First-principles data

Within r²SCAN, Zr6SbN in R-3, #148 is found to have a Sb quadrupolar coupling magnitude of 87.0 MHz, a position of the highest-frequency peak in the antimony NQR spectrum of 26.1 MHz, a principal component of the electric field gradient at the nitrogen site of 0.80 ×10²¹ V/m², a ηQ(N) of 0.00, a N quadrupolar coupling magnitude of 0.396 MHz and a position of the highest-frequency peak in the nitrogen NQR spectrum of 0.297 MHz.
Within r²SCAN, ZrTiCuIn in P4mm, #99 is found to have a Ti quadrupolar coupling magnitude of 5.84 MHz, a position of the highest-frequency peak in the titanium NQR spectrum of 1.25 MHz, a principal component of the electric field gradient at the copper site of 1.71 ×10²¹ V/m², a ηQ(Cu) of 0.00, a Cu quadrupolar coupling magnitude of 9.09 MHz and a position of the highest-frequency peak in the copper NQR spectrum of 4.54 MHz.
Within r²SCAN, Sc3PtCu2In3 in P-62m is found to have a Cu quadrupolar coupling magnitude of 20.8 MHz, a position of the highest-frequency peak in the copper NQR spectrum of 10.4 MHz, a principal component of the electric field gradient at the indium site of 6.56 ×10²¹ V/m², a ηQ(In) of 0.78, an In quadrupolar coupling magnitude of 122 MHz and a position of the highest-frequency peak in the indium NQR spectrum of 19.4 MHz.
Within r²SCAN, KCu4As2 in R-3m is found to have an As quadrupolar coupling magnitude of 39.7 MHz and a position of the highest-frequency peak in the arsenic NQR spectrum of 19.9 MHz.
Within r²SCAN, LaNiPdSn2 in P4/nmm, #129 is found to have a Pd quadrupolar coupling magnitude of 22.6 MHz and a position of the highest-frequency peak in the palladium NQR spectrum of 6.77 MHz.
Mg2PtZn3 in R-3m, #166 was studied in r²SCAN, where its Zn quadrupolar coupling magnitude equals 21.9 MHz and its position of the highest-frequency peak in the zinc NQR spectrum equals 6.48 MHz.
Within r²SCAN+U+rVV10, ZnMn2Cl6 in C2/c, #15 is found to have a Mn quadrupolar coupling magnitude of 33.7 MHz and a position of the highest-frequency peak in the manganese NQR spectrum of 9.55 MHz.
Within r²SCAN, LaSc2Ag2In2 in R-3m, #166 is found to have a Sc quadrupolar coupling magnitude of 9.59 MHz, a position of the highest-frequency peak in the scandium NQR spectrum of 2.05 MHz, a principal component of the electric field gradient at the silver site of 1.90 ×10²¹ V/m², a ηQ(Ag) of 0.00, a principal component of the electric field gradient at the indium site of -4.05 ×10²¹ V/m² and a ηQ(In) of 0.00.
Ca2Pd2Au5In in P4/mbm, #127 was studied in r²SCAN, where its Pd quadrupolar coupling magnitude equals 121 MHz, its position of the highest-frequency peak in the palladium NQR spectrum equals 34.0 MHz, its principal component of the electric field gradient at the indium site equals -0.96 ×10²¹ V/m², its ηQ(In) equals 0.00, its In quadrupolar coupling magnitude equals 18.0 MHz and its position of the highest-frequency peak in the indium NQR spectrum equals 3.00 MHz.
Mg6NiCoO8 in P4/mmm, #123 was studied in r²SCAN+U, where its Co quadrupolar coupling magnitude equals 109 MHz and its position of the highest-frequency peak in the cobalt NQR spectrum equals 23.0 MHz.
Within r²SCAN, Sc2Ni2Al in C2/c, #15 is found to have a Ni quadrupolar coupling magnitude of 16.8 MHz, a position of the highest-frequency peak in the nickel NQR spectrum of 8.45 MHz, a principal component of the electric field gradient at the aluminum site of -1.73 ×10²¹ V/m², a ηQ(Al) of 0.52, an Al quadrupolar coupling magnitude of 6.14 MHz and a position of the highest-frequency peak in the aluminum NQR spectrum of 1.76 MHz.
Cs2RbYBr6 in P21/c, #14 was studied in r²SCAN+rVV10, where its Rb quadrupolar coupling magnitude equals 4.32 MHz, its position of the highest-frequency peak in the rubidium NQR spectrum equals 2.25 MHz, its principal component of the electric field gradient at the yttrium site equals 0.88 ×10²¹ V/m² and its ηQ(Y) equals 0.45.
Within r²SCAN, Ti5AlSb2 in I4/mcm, #140 is found to have a Sb quadrupolar coupling magnitude of 162 MHz and a position of the highest-frequency peak in the antimony NQR spectrum of 43.8 MHz.
Within r²SCAN, ScZr2In in P4/mmm, #123 is found to have a Zr quadrupolar coupling magnitude of 4.00 MHz, a position of the highest-frequency peak in the zirconium NQR spectrum of 1.09 MHz, a principal component of the electric field gradient at the indium site of -1.97 ×10²¹ V/m², a ηQ(In) of 0.00, an In quadrupolar coupling magnitude of 36.7 MHz and a position of the highest-frequency peak in the indium NQR spectrum of 6.12 MHz.
BaAg5In in I-4m2, #119 was studied in r²SCAN, where its In quadrupolar coupling magnitude equals 15.9 MHz and its position of the highest-frequency peak in the indium NQR spectrum equals 2.65 MHz.
Within r²SCAN, SrPt2ZnSi2 in P-3m1, #164 is found to have a Zn quadrupolar coupling magnitude of 8.60 MHz, a position of the highest-frequency peak in the zinc NQR spectrum of 2.58 MHz, a principal component of the electric field gradient at the silicon site of 3.09 ×10²¹ V/m² and a ηQ(Si) of 0.00.
ZrNbAl in I4/mmm, #139 was studied in r²SCAN, where its Nb quadrupolar coupling magnitude equals 76.3 MHz, its position of the highest-frequency peak in the niobium NQR spectrum equals 11.6 MHz, its principal component of the electric field gradient at the aluminum site equals -1.41 ×10²¹ V/m², its ηQ(Al) equals 0.00, its Al quadrupolar coupling magnitude equals 4.98 MHz and its position of the highest-frequency peak in the aluminum NQR spectrum equals 1.49 MHz.
LaMnF5 in C2/c, #15 was studied in r²SCAN+U, where its Mn quadrupolar coupling magnitude equals 33.4 MHz and its position of the highest-frequency peak in the manganese NQR spectrum equals 9.10 MHz.
SrZrSe3 in Pnma was studied in r²SCAN+rVV10, where its Zr quadrupolar coupling magnitude equals 16.2 MHz and its position of the highest-frequency peak in the zirconium NQR spectrum equals 4.67 MHz.
Within r²SCAN+rVV10, C7H2F5NO in P21/c, #14 is found to have a N quadrupolar coupling magnitude of 2.76 MHz and a position of the highest-frequency peak in the nitrogen NQR spectrum of 2.38 MHz.
Within r²SCAN, MoMn2GeN in P4/mbm, #127 is found to have a Mn quadrupolar coupling magnitude of 36.1 MHz, a position of the highest-frequency peak in the manganese NQR spectrum of 9.90 MHz, a principal component of the electric field gradient at the germanium site of 5.68 ×10²¹ V/m², a ηQ(Ge) of 0.45, a Ge quadrupolar coupling magnitude of 26.9 MHz and a position of the highest-frequency peak in the germanium NQR spectrum of 4.41 MHz.
Within r²SCAN, Gd3Mg3Hg2Zn in P-62m, #189 is found to have a Mg quadrupolar coupling magnitude of 2.22 MHz, a position of the highest-frequency peak in the magnesium NQR spectrum of 0.616 MHz, a principal component of the electric field gradient at the zinc site of 1.79 ×10²¹ V/m², a ηQ(Zn) of 0.52, a Zn quadrupolar coupling magnitude of 5.28 MHz and a position of the highest-frequency peak in the zinc NQR spectrum of 1.51 MHz.
Sr8CoMn2N8 in C2/m, #12 was studied in r²SCAN, where its Mn quadrupolar coupling magnitude equals 16.9 MHz and its position of the highest-frequency peak in the manganese NQR spectrum equals 5.08 MHz.
Within r²SCAN, CaNi2Zn9 in P6/mmm is found to have a Ni quadrupolar coupling magnitude of 10.8 MHz and a position of the highest-frequency peak in the nickel NQR spectrum of 5.42 MHz.